Calculated properties

* In3N2P [Cm]: DFT-PBE volume of the conventional unit cell (24 atoms) 458.2 Å³
* SrZn7O8 [Cm]: DFT-HSE06 cell volume V 411.2 Å³, number of atoms in the cell 32
* Ga5SbAs4 [R3m]: PET-OMat-S (machine-learned potential) unit cell volume (hexagonal axes) 751.3 Å³, number of formula units Z 3
* 2H-CuScO2 [P6_3/mmc]: revPBE cell volume (Z = 2) 106.7 Å³
* D019 Fe3Ge [P63/mmc]: DFT-PBEsol cell volume 92.86 Å³, number of atoms in the cell 8, volume per atom 11.61 Å³
* ScPtRhIn [F-43m]: MACE-MPA-0 (machine-learned potential) volume of the conventional unit cell (Z = 4) 277.2 Å³
* Ca7Ti8GeTe8O48 [P312]: HSEsol cell volume (72 atoms) 898.6 Å³, volume per atom 12.48 Å³
* zinc-blende ZnS [F-43m]: DFT-PBEsol volume of the conventional unit cell 153.2 Å³, number of atoms in the cell 8